Simulation summary

HSE06+D3 run on COSe (R3m), in the unit cell of COS finished: elastic constant C33 = 44.03 GPa, elastic constant C44 = 2.32 GPa, Poisson's ratio from the Hill-averaged bulk and shear moduli = 0.289
r2SCAN run on NaCu2(SeO4)2(OH)2 (C2/m) (remark: without LO-TO splitting) finished: ω_max(Γ) = 3448 cm^-1
r2SCAN run on ZnGa2Se3S (P1) finished: mean polar LO phonon energy = 32 meV
r2SCAN run on Sc3SbSe2 (C2/c) finished: single-crystal elastic constant C46 = 22.6 GPa
r2SCAN+rVV10 run on RbLaSnSe3 (P2_1/m) finished: mean net atomic charge of Rb from Bader analysis = 0.82 e, mean net atomic charge of La from Bader analysis = 1.84 e, mean net atomic charge of Sn from Bader analysis = 0.72 e, mean net atomic charge of Se from Bader analysis = -1.12 e
r2SCAN+rVV10 with HSE06 band edges run on BaAsSe3 (P21/c), I on Se's site, site 4e at 0.36 0.5 0.27 finished: ZPL energy for hole capture by the 0 charge state = 1.27 eV, lattice reorganization energy λ (h⁺ capture, initial q = 0) = 0.46 eV, mean phonon energy ħω for hole capture at q = 0 = 13 meV, lower-bound estimate of the Huang–Rhys parameter S for hole trapping in charge state 0 = 35.7, classical nonradiative hole-trapping barrier (defect charge 0 before capture) = 0.36 eV, Eem (radiative h⁺ capture, initial charge 0) = 0.81 eV
r2SCAN+rVV10 run on C4H4ClNOS (P2_1/c) finished: energy above hull (E_hull) = 354 meV per atom, E_coh = 4.52 eV atom⁻¹, crystallographic density Dx = 1.69 g/cm³
r2SCAN run on CaNiRuAs2 (I-4m2) finished: magnetization = 0.049 T, spin polarization at the Fermi level = 35 %
r2SCAN+rVV10 run on LiGaI3 (P2_1/m) finished: shear modulus of elasticity = 9 GPa, Young's modulus of elasticity = 23 GPa
r2SCAN shifted to the HSE06 gap run on KHCO2 (Cmcm) finished: refractive index at 589 nm for light polarized along a = 1.64, refractive index for 589 nm light polarised parallel to the b-axis = 1.49, index of refraction along c at a wavelength of 589 nm = 1.41
r2SCAN+rVV10 run on C7H7NO (P21/c) finished: mean C Bader volume = 9.6 Å3, mean H Bader volume = 6.2 Å3, mean O Bader volume = 18.5 Å3, mean N Bader volume = 10.6 Å3
r2SCAN run on ErS2 (P4/nmm) finished: spectral extent of optical hyperbolicity = 2.03 eV, average imaginary part of the interband relative permittivity (800–2500 nm) = 1.3